{"compound": "Li4OsH6", "space_group": "R-3c, No. 167", "method": "r2SCAN shifted to the HSE06 gap with spin–orbit coupling", "refractive index at 589 nm (across c)": 2.03, "refractive index at 589 nm (along c)": 2.05}
{"compound": "Cs5AgBi2", "space_group": "R-3m, No. 166", "method": "r2SCAN+rVV10 shifted to the HSE06 gap", "refractive index at 589 nm (across c)": 3.37, "refractive index at 589 nm (along c)": 4.81}
{"compound": "Tl3BiNp2O9", "space_group": "P-3m1, No. 164", "method": "r2SCAN shifted to the HSE06 gap", "refractive index at 589 nm (across c)": 2.77, "refractive index at 589 nm (along c)": 2.78}
{"compound": "CH4FrN3", "space_group": "Pnma, No. 62", "method": "r2SCAN+rVV10 shifted to the HSE06 gap", "refractive index at 589 nm (along a)": 1.77, "refractive index at 589 nm (along b)": 1.90, "refractive index at 589 nm (along c)": 1.76}
{"compound": "Li2SnSe3·7H2O", "space_group": "P-1, No. 2", "method": "r2SCAN+rVV10 shifted to the HSE06 gap", "refractive index at 589 nm (at 42° from a)": 1.89, "refractive index at 589 nm (at 40° from c)": 2.01, "refractive index at 589 nm (at 43° from b)": 2.13}
{"compound": "Cs2SrBrCl3", "space_group": "Immm, No. 71", "method": "r2SCAN+rVV10 shifted to the HSE06 gap", "refractive index at 589 nm (along a)": 1.60, "refractive index at 589 nm (along b)": 1.61, "refractive index at 589 nm (along c)": 1.61}
{"compound": "C12H34Cl6O14Tb2", "space_group": "P-1, No. 2", "method": "r2SCAN+rVV10 shifted to the HSE06 gap", "refractive index at 589 nm (at 28° from c)": 1.63, "refractive index at 589 nm (at 55° from b)": 1.66, "refractive index at 589 nm (at 54° from a)": 1.68}
{"compound": "(VO)2(SeO3)2·5H2O", "space_group": "C2/c", "method": "r2SCAN+U+rVV10 shifted to the HSE06 gap", "refractive index at 589 nm (nearly perpendicular to the bc plane)": 1.74, "refractive index at 589 nm (along b)": 1.80, "refractive index at 589 nm (at 3° from c)": 1.84}